Calculated properties

formula	symmetry	case	method	remark	result
(011) orthorhombic BaDy₂NiO₅ surface	Immm, orthorhombic	terminated by half a plane of Ba, with O beneath, from the bulk band edges	r2SCAN+U	4f levels left out	E_vac − E_VBM 2.99 eV
triclinic C₁₀H₇BrN₂O₂	P1̄, triclinic	-	r2SCAN+rVV10	-	C45 -4.4 GPa; C46 2.3 GPa; C56 -1.9 GPa
rhombohedral Ti₃PtN	R3̄c, rhombohedral	-	r²SCAN	-	DOS at EF with SOC 0.55 per eV per atom; binding energy per atom relative to free atoms (SOC included) 6.14 eV atom⁻¹
monoclinic Tl₂MnZr₂Te₆	C2/m, monoclinic	-	r2SCAN+rVV10	-	electric field gradient Vzz at Tl -6.00 ×10²¹ V/m²; thallium electric field gradient (EFG) asymmetry parameter 0.70; electric field gradient Vzz at Mn -1.00 ×10²¹ V/m²; manganese electric field gradient (EFG) asymmetry parameter 0.57; size of the Mn NMR quadrupolar coupling CQ 8.00 MHz; position of the highest-frequency peak in the manganese NQR spectrum 2.27 MHz